Simulation summary

compound  symmetry  system  functional  result  experiment
HfZr$_{3}$C$_{4}$  P4/mmm, #123  -  GGA-PBEsol  phonon resistivity ρ$_{ph}$ perpendicular to c at room temperature 17.38 μΩ cm; phonon resistivity ρ$_{ph}$ parallel to c at room temperature 16.51 μΩ cm; electron-phonon coupling strength λ 0.178; mean free path of electrons at room temperature 21.98 nm  -
TiNi$_{2}$Zr  Fm$\bar{3}$m, #225  lattice parameters set to TiNi$_{2}$Al values  SevenNet-0 (machine-learned potential)  lowest zone-center optical phonon frequency (negative if imaginary) 128.9 cm-1  -
Na$_{2}$O$_{2}$  P6$_{3}$/mmc, #194  -  r2SCAN meta-GGA  ρ 2.65 g cm⁻³; cohesion energy 3.14 eV/atom  Na2O2 (P-62m): density = 2.61 g/cm³
HfZrTa4Si2  I-4m2  -  GGA-PBE  E$_{form}$ -0.5 eV/atom  -